Calculated properties

r²SCAN, with independent particles predicts that ZnAgCa3 [No. 11] has a film k at 365 nm of 1.57 and a film n at 365 nm of 0.81.
r2SCAN predicts that the (110) surface of Be5Ge2Si3N10 [Pna21] has a surface IP of 5.22 eV.
r²SCAN+rVV10 predicts that La2Cl5 [No. 11] (at 300 kelvin) has a 50% thermal conductivity accumulation frequency at 100 nm grain size of 51 cm⁻¹ and a 90% thermal conductivity accumulation frequency at 100 nm grain size of 104 cm⁻¹.
MACE-MPA-0 (machine-learned potential) predicts that AlCuZr [No. 194] has a lowest zone-center optical phonon frequency (negative if imaginary) of -53.42 cm⁻¹.
r²SCAN+rVV10 with HSE06 band edges predicts that In on Cd's site in HgCd2SeS2 [Cmc21] (in the growth that favours it most) has a formation energy for EF in the middle of the band gap of -0.36 eV.
r2SCAN predicts that Pb4NaRb3 [No. 63] has a mean atoms-in-molecules (AIM) charge on Rb of 0.73 e, a mean atoms-in-molecules (AIM) charge on Na of 0.77 e and a mean atoms-in-molecules (AIM) charge on Pb of -0.74 e.
r2SCAN predicts that the bcc elemental thallium (100) surface (terminated by a half layer of Tl over Tl) has a work function Φ of 3.53 eV. In the lab, Tl (β, Im-3m) shows a work function of 3.78 eV (polycrystal, 533 K, photoemission).
r²SCAN+rVV10 gives N2H8P2O6F2 [No. 15] a 46 component of the elastic stiffness tensor in Voigt notation of -2.2 GPa.
r2SCAN predicts that La2SnSi [P21/m] has a mean atoms-in-molecules (AIM) charge on La of 1.27 e, a mean atoms-in-molecules (AIM) charge on Sn of -1.14 e and a mean atoms-in-molecules (AIM) charge on Si of -1.40 e.
HSE06+SOC predicts that electrons in BiCu2AlSe4 [I-42m] has a Seebeck coefficient S at T = 600 K and doping concentration 1e+18 cm⁻³ of 60 μV K⁻¹, a Seebeck coefficient S at T = 600 K and doping concentration 1e+19 cm⁻³ of -275 μV K⁻¹, a Seebeck coefficient S at T = 600 K and doping concentration 1e+20 cm⁻³ of -177 μV K⁻¹ and a Seebeck coefficient S at T = 600 K and doping concentration 1e+21 cm⁻³ of -56 μV K⁻¹.
r2SCAN predicts that CuGeO3 [P21/c] (at 300 K) has a lattice component of thermal conductivity (κl) of 12 W/m·K, a kL (no isotope scattering) of 12 W/m·K, a κph with boundary scattering for 100 nm grains of 7.6 W/m·K, a thermal diffusivity due to phonons of 4.1 mm²/s, a volumetric heat capacity at constant volume of 2.98 MJ/(m³ K) and a heat-capacity-weighted relative anharmonic linewidth (% of phonon frequency) of 1.1.
r2SCAN gives 4H-SiC covered by a-Ge0.6Al0.4O1.8 (remark: a learned potential made the glass) a density ρ of the insulating film of 3.219 g/cc and an electronic contribution to the insulator's dielectric constant of 2.498.
HSE06 predicts that a random alloy of Cu2Cd0.75Zn0.25GeSe4 [No. 121] has a theoretical band gap of 0.85 eV.
r²SCAN+rVV10 predicts that the Bi4Au3La3 (100) surface [No. 220] (terminated by a half layer of La2Au2 over 2 Bi, from the bulk band edges) has a surface EA of 3.51 eV.
r2SCAN predicts that ZrCr2Al5 [I4/mmm] has a 11 component of the elastic stiffness tensor in Voigt notation of 217 GPa, a 12 component of the elastic stiffness tensor in Voigt notation of 31.2 GPa, a 13 component of the elastic stiffness tensor in Voigt notation of 77.0 GPa, a 33 component of the elastic stiffness tensor in Voigt notation of 163 GPa, a 44 component of the elastic stiffness tensor in Voigt notation of 108 GPa and a 66 component of the elastic stiffness tensor in Voigt notation of 76.7 GPa.
r²SCAN+rVV10 predicts that Pm-3m ScAl3(110) on Pca21 ZrO2(110) has a minimum distance across the interface d_min of 1.80 Å and an interface dipole potential of 1.39 eV.
r²SCAN+U shifted to the HSE06 gap gives FeGdPoO6 [No. 163] a theoretical onset–gap separation (E_onset − E_gap) of 0.61 eV, a direct-transition absorption onset at α = 10 × 10⁴ cm⁻¹ of 3.61 eV, a direct optical absorption coefficient α at λ = 589 nm of 0.00 per μm and a limiting efficiency of a 0.5-micrometre-thick solar cell based on the direct absorption spectrum of 2.8 %.
AM05 predicts that AuLaZn2Te4 [No. 10] (remark: doubtful: it includes the strain energy of another functional's geometry) has a formation energy of -0.37 eV per atom.
HSE06+D3 predicts that a sheet of ZrGeSSe3 [No. 36] (layer number N = 1) has a cleavage energy Ecl of 0.27 J m⁻².
AM05 gives tungsten tetraboride [No. 194] an elastic tensor component C33 of 1011 GPa, an elastic tensor component C44 of 180 GPa and an elastic tensor component C66 of 225 GPa.
PBEsol gives B3 beryllium monosulfide ((111) biaxial strain, ε = +0.75%) an atomic volume of 14.4 Å^3/atom.
r2SCAN predicts that Ca4MgZnGa2 [R-3m] has a NN Ca–Zn separation of 3.07 Å, a NN Ca–Ga separation of 3.13 Å and a NN Ca–Mg separation of 3.26 Å.
r²SCAN+rVV10 predicts that non-crystalline Ta0.61Hf0.26Y0.13O2.24 (remark: a learned potential made the glass) has a dens. of 7.961 g/cc, a Young's modulus of elasticity of 115.862 GPa, an avg. CN of cations of 6.190, an average bond length of 2.069 Å and a per-atom formation energy of -3.303 eV per atom.
r2SCAN predicts that Bi2CaSiO6 [No. 14] has a crystallographic density Dx of 6.49 g/cc, an energy above the lowest-energy combination of other phases of 39 meV per atom and a cohesive energy Ec of 5.09 eV per atom.